Bi1 Ni2 Y5 (I4/mcm)
functional: r²SCAN
plasma frequency: 1.88 eV
root mean square (RMS) electron velocity on the Fermi surface: 2.03 ×10⁵ m/s
ρλ: 31.1 ×10⁻¹⁶ Ω m²
lowest Drude plasma frequency: 1.81 eV
Drude plasma energy (maximum over directions): 2.00 eV
ρλ product along the best axis: 30.3 ×10⁻¹⁶ Ω m²

NbVMn2 (Fm-3m)
functional: r²SCAN
plasma frequency: 5.32 eV
root mean square (RMS) electron velocity on the Fermi surface: 5.11 ×10⁵ m/s
ρλ: 9.34 ×10⁻¹⁶ Ω m²
spin polarization P of the electric current: 14 %

B2 Nb2 Ru1 (Immm)
functional: r²SCAN
plasma frequency: 4.75 eV
root mean square (RMS) electron velocity on the Fermi surface: 4.56 ×10⁵ m/s
ρλ: 10.7 ×10⁻¹⁶ Ω m²
lowest Drude plasma frequency: 4.25 eV
Drude plasma energy (maximum over directions): 5.26 eV
ρλ product along the best axis: 8.66 ×10⁻¹⁶ Ω m²

Hg3 Zr1 (Pm-3m)
functional: r²SCAN
plasma frequency: 4.68 eV
root mean square (RMS) electron velocity on the Fermi surface: 4.67 ×10⁵ m/s
ρλ: 11.7 ×10⁻¹⁶ Ω m²

Ir1 La4 P1 Se2 (P2/m)
functional: r2SCAN+rVV10
plasma frequency: 2.20 eV
root mean square (RMS) electron velocity on the Fermi surface: 2.56 ×10⁵ m/s
ρλ: 28.5 ×10⁻¹⁶ Ω m²
lowest Drude plasma frequency: 1.83 eV
Drude plasma energy (maximum over directions): 2.49 eV
ρλ product along the best axis: 22.8 ×10⁻¹⁶ Ω m²

Bi2 Ce1 O4 Te1 (P4/mmm)
functional: r2SCAN+U
plasma frequency: 1.34 eV
root mean square (RMS) electron velocity on the Fermi surface: 1.78 ×10⁵ m/s
ρλ: 90.1 ×10⁻¹⁶ Ω m²
lowest Drude plasma frequency: 0.06 eV
Drude plasma energy (maximum over directions): 1.64 eV
ρλ product along the best axis: 60.3 ×10⁻¹⁶ Ω m²

In3 Pt12 Ti1 (P4/mmm)
functional: r²SCAN
plasma frequency: 3.41 eV
root mean square (RMS) electron velocity on the Fermi surface: 3.20 ×10⁵ m/s
ρλ: 14.8 ×10⁻¹⁶ Ω m²
lowest Drude plasma frequency: 2.89 eV
Drude plasma energy (maximum over directions): 3.64 eV
ρλ product along the best axis: 13.1 ×10⁻¹⁶ Ω m²

EuPd2(SO4)4 (C2/m)
functional: r²SCAN
plasma frequency: 0.63 eV
root mean square (RMS) electron velocity on the Fermi surface: 0.68 ×10⁵ m/s
ρλ: 139 ×10⁻¹⁶ Ω m²
lowest Drude plasma frequency: 0.14 eV
Drude plasma energy (maximum over directions): 1.07 eV
ρλ product along the best axis: 58.6 ×10⁻¹⁶ Ω m²

BaTl2Sb (P4mm)
functional: r2SCAN+rVV10
plasma frequency: 3.02 eV
root mean square (RMS) electron velocity on the Fermi surface: 6.85 ×10⁵ m/s
ρλ: 39.2 ×10⁻¹⁶ Ω m²
lowest Drude plasma frequency: 1.26 eV
Drude plasma energy (maximum over directions): 3.59 eV
ρλ product along the best axis: 28.7 ×10⁻¹⁶ Ω m²

Mn1 Ru3 Sc2 (P63/mmc)
functional: r²SCAN
plasma frequency: 2.75 eV
root mean square (RMS) electron velocity on the Fermi surface: 2.25 ×10⁵ m/s
ρλ: 15.9 ×10⁻¹⁶ Ω m²
lowest Drude plasma frequency: 2.59 eV
Drude plasma energy (maximum over directions): 2.83 eV
ρλ product along the best axis: 15.6 ×10⁻¹⁶ Ω m²

Ba3 La1 O9 Tc2 (P63/mmc)
functional: r²SCAN
plasma frequency: 0.63 eV
root mean square (RMS) electron velocity on the Fermi surface: 0.71 ×10⁵ m/s
ρλ: 101 ×10⁻¹⁶ Ω m²
lowest Drude plasma frequency: 0.05 eV
Drude plasma energy (maximum over directions): 0.77 eV
ρλ product along the best axis: 67.3 ×10⁻¹⁶ Ω m²

Mg2 Pt1 Rh1 (P4/mmm)
functional: r²SCAN
plasma frequency: 5.91 eV
root mean square (RMS) electron velocity on the Fermi surface: 7.96 ×10⁵ m/s
ρλ: 12.5 ×10⁻¹⁶ Ω m²
lowest Drude plasma frequency: 5.40 eV
Drude plasma energy (maximum over directions): 6.15 eV
ρλ product along the best axis: 11.2 ×10⁻¹⁶ Ω m²

Ge1 H1 Ti2 (I4/mcm)
functional: r²SCAN
plasma frequency: 3.28 eV
root mean square (RMS) electron velocity on the Fermi surface: 3.40 ×10⁵ m/s
ρλ: 16.0 ×10⁻¹⁶ Ω m²
lowest Drude plasma frequency: 1.90 eV
Drude plasma energy (maximum over directions): 5.00 eV
ρλ product along the best axis: 7.18 ×10⁻¹⁶ Ω m²

Ge2 Sb1 Se3 Y6 (C2/m)
functional: r2SCAN+rVV10
plasma frequency: 3.12 eV
root mean square (RMS) electron velocity on the Fermi surface: 7.17 ×10⁵ m/s
ρλ: 36.7 ×10⁻¹⁶ Ω m²
lowest Drude plasma frequency: 2.90 eV
Drude plasma energy (maximum over directions): 3.31 eV
ρλ product along the best axis: 32.5 ×10⁻¹⁶ Ω m²

Ag1 Au6 La2 (P-3m1)
functional: r²SCAN
plasma frequency: 4.40 eV
root mean square (RMS) electron velocity on the Fermi surface: 6.12 ×10⁵ m/s
ρλ: 16.7 ×10⁻¹⁶ Ω m²
lowest Drude plasma frequency: 3.84 eV
Drude plasma energy (maximum over directions): 4.65 eV
ρλ product along the best axis: 15.4 ×10⁻¹⁶ Ω m²

Ba1 Mn4 O8 (I4/m)
functional: r2SCAN+U
plasma frequency: 1.88 eV
root mean square (RMS) electron velocity on the Fermi surface: 2.98 ×10⁵ m/s
ρλ: 42.2 ×10⁻¹⁶ Ω m²
lowest Drude plasma frequency: 0.77 eV
Drude plasma energy (maximum over directions): 3.07 eV
ρλ product along the best axis: 15.8 ×10⁻¹⁶ Ω m²